Simulation summary

K5AuAs2 (space group No. 194); r2SCAN+rVV10; volume of the conventional unit cell: 535.2 Å³; number of atoms in the cell: 16
Cu2Ag2SnSb (space group No. 99); OFR2; volume of the conventional unit cell (Z = 1): 107.0 Å³